Computed values

compound; space group; system; method; remark; result
Al8Mn4Yb; I4/mmm, No. 139; -; DFT-r2SCAN; -; states at the Fermi level 0.56 per eV per atom
WNi3B4; Cm, No. 8; -; DFT-PBEsol; -; "density of states within about 0.4 eV of the Fermi level 0.423 states/eV per atom; shear modulus (Hill average) 96.92 GPa; Young's modulus (Hill average) 261.4 GPa; highest zone-centre vibration of the computed cell 781.6 cm⁻¹; energy of mixing from WB and NiB in the Cmcm structure 99.00 meV/atom; Poisson's ratio (Hill average) 0.349"
Hf2Zn2BaO7; I4/mmm, No. 139; -; DFT-r2SCAN; -; "electron density of states mass 0.45 m_e; effective density of conduction states at 300 K 7.5e+18 per cm³; distance to the next conduction band 0.52 eV; hole mass 1.3 m_e; hole density of states mass 3.3 m_e; effective density of valence states at 300 K 1.5e+20 per cm³"
ZnMg5Se3Te3; P3m1, No. 156; -; DFT-r2SCAN; -; hole mass (harmonic mean over directions) 0.387 m_e
GaIn2F5; P4/mmm, No. 123; -; DFT-r2SCAN; -; mean electron effective mass 0.74 m_e
In5Se8; F-43m, No. 216; -; DFT-HSE06; -; theoretical gap of one spin 0.92 eV
Ca2Ag3Al4Sn; P-4m2; -; DFT-r2SCAN; -; formation energy -0.27 eV/atom
Ir2YGeSi; P4/nmm, No. 129; -; DFT-r2SCAN; -; "mean Bader charge (Y) 1.83 e; mean Bader charge (Ir) -1.67 e; mean Bader charge (Ge) 0.29 e; mean Bader charge (Si) 1.22 e"
(100) Cd4Te3Se surface; Pmm2, No. 25; terminated by Cd2Te2 over Cd2TeSe, from the bulk band edges; DFT-HSE06; -; surface electron affinity 4.43 eV
Ga4InP4Sb; Imm2, No. 44; -; DFT-PBEsol; -; elastic Debye temperature 343.1 K
Mn2PrBaO6; P4/mmm, No. 123; -; r2SCAN+U; -; "shear modulus 106 GPa; Young's modulus 265 GPa; Poisson ratio 0.25; density 6.77 g/cm³; hydrostatic bulk modulus 177 GPa; universal anisotropy index 0.09"
AlInAg6Ba2; C2/m, No. 12; -; DFT-r2SCAN; -; formation energy -0.21 eV/atom
Ga2Nb2Hf; P4/mbm, No. 127; -; DFT-r2SCAN; -; states at the Fermi level 0.61 per eV per atom
Ga3NbSc2; Cmmm, No. 65; -; DFT-r2SCAN; -; "elastic constant (C44) 91.7 GPa; elastic constant (C55) 90.2 GPa; elastic constant (C66) 34.0 GPa"
Zr2Al2TeSe; P4mm, No. 99; under biaxial strain of -1% in the (110) plane; DFT-r2SCAN; -; theoretical band gap 0.00 eV
RuLa4Se2S; P2/m, No. 10; -; r2SCAN+rVV10; metallic, and in good metals electrons carry most of the heat; "bulk over shear modulus 2.05; longitudinal sound speed 4.22 km/s; transverse sound speed 2.29 km/s; mean sound speed 2.56 km/s; Debye temperature 252 K; minimum lattice thermal conductivity 0.54 W/(m K)"
Mo2ZnO7; P21, No. 4; -; DFT-r2SCAN; -; "elastic constant (C44) 18.7 GPa; elastic constant (C55) 14.8 GPa; elastic constant (C66) 10.2 GPa; elastic constant (C15) 9.0 GPa; elastic constant (C25) -1.2 GPa; elastic constant (C35) 11.8 GPa"
Ta2Mo2O11; P-1; -; HSEsol; -; static dielectric constant 30.1
Ga2Co3Ti; P4/mmm, No. 123; -; DFT-r2SCAN; -; "interband ε2 (3 eV) 21; interband ε2 (5 eV) 11"
HfNa8Sb4; Fd-3m, No. 227; -; r2SCAN+rVV10; -; formation energy -0.58 eV/atom
Sr3BiAs; P21/c; -; r2SCAN+rVV10; -; "nearest neighbours (Sr–As) 3.04 Å; nearest neighbours (Sr–Bi) 3.38 Å"
ThSm2S5; Pnma, No. 62; -; DFT-r2SCAN; -; "electron mass (along b) 0.56 m_e; electron mass (along a) 0.72 m_e; electron mass (along c) 1.2 m_e"
Ga2NiFe; P4/mmm, No. 123; -; r2SCAN+SOC; -; "orbital moments (spins along c, Ni) 0.014 μB; orbital moments (spins along a, Ni) 0.010 μB"
Y4CuAg2In; R-3m; -; PET-MAD-S 1.6 (machine-learned potential); -; lowest optical phonon at the zone centre (negative if imaginary) 62.40 cm⁻¹